compound & space group & theory & remark & result \\
\hline
TiNi$_2$Pt & Cmcm & r2SCAN meta-GGA & - & bulk elastic modulus 227 GPa \\
TbScSb & P4/nmm & r2SCAN+rVV10 & - & shear modulus 47.4 GPa; tensile modulus 118 GPa; Poisson's coefficient ν 0.24; calculated density 7.09 g/cm3; bulk modulus of elasticity 76.7 GPa; A^U 0.39 \\
Tl$_3$InAt$_4$ & I4/mmm & r2SCAN+rVV10 & - & average electron effective mass 0.25 m0 \\
Cs$_2$NaTa$_3$O$_9$ & P-3m1 & DFT (PBEsol) & without LO-TO splitting & highest optical phonon frequency at Γ 829 cm-1 \\